| Compound | Symmetry | Theory | Shortest Ni–Pd bond length [Å] | Shortest Pd–Cu bond length [Å] |
|---|---|---|---|---|
| NiPd3Cu2 | Cmmm | r2SCAN | 2.56 | 2.57 |